First-principles data

Task: estimate the DFT-r2SCAN result for TiTaSi2 (titanium tantalum silicide) (space group R-3m, rhombohedral).
Answer: lowest optical phonon at the zone centre (negative if imaginary) 164.9 cm⁻¹

Task: estimate the DFT-PBEsol result for Ga2AlPAs2 (space group I-4m2).
Answer: lowest optical phonon at the zone centre (negative if imaginary) 80.29 cm⁻¹

Task: estimate the DFT-PBEsol result for A15 Ta3Si.
Answer: lowest optical phonon at the zone centre (negative if imaginary) -26.91 cm⁻¹

Q: What does DFT-PBEsol give for LuYO3 (lutetium yttrium oxide) (space group P3m1, trigonal) (in the LaYO3 lattice)?
A: The lowest optical phonon at the zone centre (negative if imaginary) is 87.66 cm⁻¹.